With PBE, we obtain for PtFeLaGe2 (space group I-4m2) a conventional cell volume of 190.7 Å³ and a number of formula units Z of 2.
With HSE06+D3(BJ), we obtain for WTaSe3Te (space group Pm) a cell volume of 124.1 Å³, a number of formula units Z of 1 and a volume per atom of 20.68 Å³.
With r2SCAN, we obtain for K2Te2O5 (potassium ditellurite) (space group P21/c) a cell volume (36 atoms) of 647.3 Å³.
Calculations on Sc4SiBiTe2 (space group R-3m) with r2SCAN yield a cell volume (hexagonal axes) of 594.2 Å³ and a number of formula units Z of 3.
With PBEsol, we obtain for NiPdCo3 (space group R3m) a unit-cell volume (hexagonal axes, 15 atoms) of 171.3 Å³ and a volume per atom of 11.42 Å³.
Calculations on PdNiO3 (space group R-3) with r2SCAN+U yield a cell volume V (hexagonal axes) of 309.3 Å³, a number of atoms in the cell of 30 and a volume per atom of 10.31 Å³.
Calculations on ZnSiN2 (zinc silicon nitride) (space group R3m) with PBE yield a volume of the unit cell (hexagonal axes, Z = 3) of 129.4 Å³.
Calculations on CoZrGe (space group Pnma) with r2SCAN yield a cell volume of 187.3 Å³ and a number of formula units Z of 4.
Calculations on InSb2Te4 (space group R-3m) with LDA yield a unit-cell volume (hexagonal axes, 21 atoms) of 642.8 Å³.
Calculations on Zr2PbSrO6 (space group P4/mmm) with SevenNet-0 (machine-learned potential) yield a unit cell volume of 148.2 Å³, a number of formula units Z of 1 and a volume per atom of 14.82 Å³.
With r2SCAN, we obtain for Sn3CuS6 (space group P-3m1) a volume of the unit cell (20 atoms) of 458.2 Å³.
Calculations on Sn2ZrO6 (space group P-31m) with r2SCAN yield a cell volume (Z = 1) of 110.4 Å³.
Calculations on Hf7TiSn4 (space group C2/m) with PET-OMAD-S (machine-learned potential) yield a unit cell volume of 493.9 Å³ and a number of atoms in the cell of 24.
With PET-OMat-S (machine-learned potential), we obtain for VRuCoNi (space group Pmmm) a unit cell volume of 47.80 Å³ and a number of formula units Z of 1.
With r2SCAN+rVV10, we obtain for Cs3SbTe4 (space group Pnma) a volume of the unit cell (32 atoms) of 1500 Å³ and a volume per atom of 46.88 Å³.
With PET-OMat-S (machine-learned potential), we obtain for Ga5SbP6 (space group P3m1) a volume of the unit cell (Z = 1) of 268.3 Å³.
With PBEsol, we obtain for BiLi2SbTe4 (space group P2/m) a cell volume (8 atoms) of 223.3 Å³.
With r2SCAN+rVV10, we obtain for ZnCdO2 (space group Pna21) a unit cell volume of 219.2 Å³ and a number of formula units Z of 4.
Calculations on InAsF6 (space group R-3) with SevenNet-l3i5 (machine-learned potential) yield a unit cell volume (hexagonal axes, 24 atoms) of 393.0 Å³.
Calculations on InZnRbBr6 (space group P312) with PBEsol yield a unit-cell volume of 308.8 Å³ and a number of atoms in the cell of 9.
Calculations on La2Tl2V3O10 (space group I4/mmm) with PBE+U yield a unit cell volume (Z = 2) of 482.5 Å³.
Calculations on In2O2Te (space group I4/mmm) with MACE-MPA-0 (machine-learned potential) yield a cell volume V of 179.8 Å³ and a number of atoms in the cell of 10.
Calculations on NiTaSi4 (space group R-3m) with PET-OMat-S (machine-learned potential) yield a volume of the conventional unit cell (hexagonal axes, 18 atoms) of 269.4 Å³.
With SevenNet-l3i5 (machine-learned potential), we obtain for HfGeSi2O8 (space group I-4m2) a unit cell volume of 249.4 Å³ and a number of atoms in the cell of 24.